DFT results

compound & space group & case & lab value & functional & remark & result \\
\hline
hexagonal USi$_2$ & - & (11$\bar{2}$0) face, slab thickness = 8.0 Å & USi2 (phase not stated): work function = 3 eV (thermionic emission) & DFT-LDA & - & workfunction 4.02 eV \\
Al$_6$Ni$_5$Fe & Cmmm & - & - & DFT (r2SCAN) & - & μ_0M_s 0.14 T; spin polarization at E$_F$ 8 % \\
SnHf$_3$Sr$_4$O$_{12}$ & P$\bar{1}$ & N replacing O (N$_{O}$), 2i site at (0.22, 0.28, 0.46) & - & r2SCAN with HSE06 band edges & - & full width at half maximum of the emission band at 300 K for electron capture at charge 0 0.68 eV \\
FeCd$_2$GeO$_4$ & P1 & - & - & r2SCAN+U & - & elastic stiffness constant C$_{45}$ 5.9 GPa; elastic stiffness constant C$_{46}$ 1.0 GPa; elastic stiffness constant C$_{56}$ 7.5 GPa \\
ScMg$_2$S$_3$ & P$\bar{3}$m1 & - & - & DFT (r2SCAN) & - & T$_{vis}$ of a 10 nm film 89 %; hyperbolic spectral bandwidth Δ(ħω) 0.91 eV; avg. Im ε$_{inter}$ for λ from 800 to 2500 nm 0.25 \\
ZnMg$_2$LaP$_3$ & P6$_3$/mmc & 600 K & - & DFT (r2SCAN) & - & median velocity of phonons carrying heat along the best-conducting direction 2.1 km s⁻¹; median relaxation time of heat-carrying phonons along the highest-κ direction 4.9 ps \\
RhMgY$_2$O$_6$ & R3 & - & - & DFT (r2SCAN) & - & enthalpy of formation -2.75 eV atom⁻¹ \\
MgCuSi2As4 & I-4 & - & - & DFT (r2SCAN) & - & enthalpy of formation -0.19 eV atom⁻¹ \\
MnGaSe3 & Cmc21 & - & - & r2SCAN+rVV10 & - & μ_0M_s 0.41 T; spin polarization at E$_F$ 100 % \\
Bi$_3$Sr$_5$F & I4/mcm & - & - & r2SCAN+rVV10 & - & F-site V$_{zz}$ 0.17 ×10²¹ V/m²; η$_Q$(F) 0.00 \\
Ag$_3$SbSe$_4$ & Pmn2$_1$ & - & - & hybrid DFT (HSE06) & - & calculated band gap 0.88 eV \\
K2BaThTe4 & P2/m & - & - & r2SCAN+rVV10 & - & average net Bader charge per K atom 0.80 e; average net Bader charge per Ba atom 1.39 e; average net Bader charge per Th atom 2.08 e; average net Bader charge per Te atom -1.27 e \\
GeSeS & I2$_1$2$_1$2$_1$ & - & - & Meep, on r2SCAN with the gap of HSE06 & - & wire-grid polarizer extinction ratio at 193 nm 26.9 dB; wire grid polarizer transmission (193 nm) 29 % \\
Y4Ga2O & P21/m & - & - & DFT (r2SCAN) & - & O-site V$_{zz}$ 0.44 ×10²¹ V/m²; η$_Q$(O) 0.48; magnitude of the O quadrupole coupling constant 0.272 MHz; highest nuclear quadrupole resonance frequency of oxygen 0.078 MHz \\
V$_2$CrSe$_2$S$_4$ & Pc & - & - & r2SCAN+rVV10 & - & enthalpy of formation -0.85 eV atom⁻¹ \\
SnY$_4$PSe$_2$ & P2/m & - & - & r2SCAN+rVV10 & - & L* value 63; CIELAB a* 2; color parameter b* -2; chroma (C*$_{ab}$) 2 \\
P4$_2$/mnm RuO$_2$(100)/Pa$\bar{3}$ SrN$_2$O$_6$(110) junction & - & - & - & r2SCAN+rVV10 & this method failed a lab check: work of separation & ideal work of separation 0.735 J/m² \\
Au$_6$Pd$_5$Zr & Cmmm & - & - & DFT (r2SCAN) & - & zirconium 4d density of states at the Fermi energy per eV per zirconium atom 0.63; palladium 4d density of states at the Fermi energy per eV per palladium atom 0.38; gold 5d density of states at the Fermi energy per eV per gold atom 0.12 \\
Cs3Sr2USe6 & C2/m & at 300 K & - & r2SCAN+rVV10 & - & ω at 50% κ$_{ph}$ accumulation (100 nm grains) 35 cm⁻¹; ω at 90% κ$_{ph}$ accumulation (100 nm grains) 94 cm⁻¹ \\
Mo$_2$GeSi$_3$ & C2 & - & - & DFT (r2SCAN) & - & mean Mo-site bond distance (CN = 10) 2.645 Å \\
Li2VF4 & Imma & - & - & Slack's formula on r2SCAN+U's elastic constants & - & phonon thermal conductivity at T = 300 K (Slack model) 1.88 W m-1 K-1 \\
Mn$_5$CuS$_8$ & F$\bar{4}$3m & - & - & DFT (r2SCAN) & metallic, and in good metals electrons carry most of the heat & K/G 4.18; longitudinal wave speed c$_L$ 5.09 km s⁻¹; speed of sound (transverse waves) 2.17 km s⁻¹; mean sound velocity v$_m$ 2.45 km s⁻¹; Debye temperature (Θ$_D$) 278 K; minimum phonon thermal conductivity 0.76 W m-1 K-1 \\
Zr$_5$HfN$_3$ & Cmmm & neutral Zr monovacancy (V$_{Zr}$) (site 4 of 4), 36-atom supercell & - & r2SCAN+SOC & - & electronic density of states near the Fermi level (within about 0.4 eV) 0.537 states/eV per atom \\
RhLaCa$_2$Sr & P4/mmm & constrained to the SrCa$_2$LaNi lattice & - & DFT-LDA & - & electronic density of states near the Fermi level (within about 0.2 eV) 0.829 states/eV per atom \\
SbCl3F2 & I-4 & - & - & r2SCAN+rVV10 & - & number of electrons in occupied 5s states per Sb atom 1.0; band center ε_5s − E$_{VBM}$ of occupied Sb states -9.62 eV; number of electrons in occupied 5p states per Sb atom 1.2; band center ε_5p − E$_{VBM}$ of occupied Sb states -4.17 eV; number of electrons in occupied 3p states per Cl atom 5.3; band center ε_3p − E$_{VBM}$ of occupied Cl states -1.07 eV \\
AlGaNi$_2$S$_5$ & R3m & - & - & r2SCAN+rVV10 & - & maximum magnetic moment on an individual atom 1.34 μB; μ_0M_s 0.00 T; ferromagnetic stabilization energy relative to the lowest competing magnetic order -185 meV per magnetic atom \\
Al$_2$RhLa & Cmcm & - & - & DFT (r2SCAN) & - & shear modulus G 37.3 GPa; Young's modulus E 96.8 GPa; negative ratio of transverse to axial strain 0.30; calculated density 5.94 g/cm3; incompressibility K 74.3 GPa; Ranganathan–Ostoja-Starzewski anisotropy index 1.2 \\
GaCs$_3$O$_3$ & P2$_1$/c & - & - & DFT (r2SCAN) & - & magnetic moment per atom 0.00 Bohr magnetons per atom \\
Sr$_3$As$_2$O$_8$ & R$\bar{3}$m & - & - & DFT (r2SCAN) & - & electron effective mass for density of states calculations 0.43 m0; 300 K effective density of conduction-band states N$_C$ 7e+18 cm^-3; energy distance from the lowest conduction band to the next 1.10 eV; m$_h$ 3.5 m0; effective hole mass for density of states calculations 6.1 m0; effective density of states for holes at T = 300 K 3.8e+20 cm^-3 \\
Ho$_4$Sb$_3$ & I$\bar{4}$3d & - & - & r2SCAN+rVV10 & - & Sb-site V$_{zz}$ 8.10 ×10²¹ V/m²; η$_Q$(Sb) 0.00; magnitude of the Sb quadrupole coupling constant 106 MHz; highest nuclear quadrupole resonance frequency of antimony 31.9 MHz \\
GaKCl$_4$ & Pnma & - & - & r2SCAN+rVV10 & - & ΔE$_{hull}$ 9 meV atom⁻¹; cohesive energy per atom 3.31 eV atom⁻¹; calculated density 2.45 g/cm3 \\
ZrNa$_2$I$_6$ & R$\bar{3}$ & - & - & r2SCAN+rVV10 & - & electron effective mass for density of states calculations 6.5 m0; 300 K effective density of conduction-band states N$_C$ 4.1e+20 cm^-3; energy distance from the lowest conduction band to the next 0.02 eV; m$_h$ 0.83 m0; effective hole mass for density of states calculations 1.1 m0; effective density of states for holes at T = 300 K 2.7e+19 cm^-3 \\